According to r2SCAN+U, Cu$_2$MnPaO$_6$ (P1) has a cell volume V of 116.5 Å³ and a number of atoms in the cell of 10.
At the PET-MAD-S 1.6 (machine-learned potential) level, nitinol (P-6m2) shows a unit cell volume (Z = 1) of 26.67 Å³.
According to r2SCAN meta-GGA, SrCuMnS3 (P21/m) has a unit cell volume of 230.6 Å³ and a number of formula units Z of 2.
At the r2SCAN+rVV10 level, CrMo$_2$N$_6$H$_6$ (P6$_3$/mcm) shows a unit cell volume of 232.2 Å³, a number of formula units Z of 2 and a volume per atom of 7.740 Å³.
At the r2SCAN meta-GGA level, Hf$_5$BSb$_3$ (P6$_3$/mcm) shows a conventional cell volume of 348.5 Å³, a number of formula units Z of 2 and a volume per atom of 19.36 Å³.
According to r2SCAN meta-GGA, Cd$_2$SnSe$_3$S (Cm) has a unit cell volume (14 atoms) of 408.9 Å³.
According to DFT (PBEsol), In3SnBi (P21/m) has a volume of the conventional unit cell (Z = 2) of 271.5 Å³ and a volume per atom of 27.15 Å³.
According to DFT (PBE), Hf$_2$GeO$_6$ (C2/c) has a unit cell volume of 398.9 Å³, a number of formula units Z of 4 and a volume per atom of 11.08 Å³.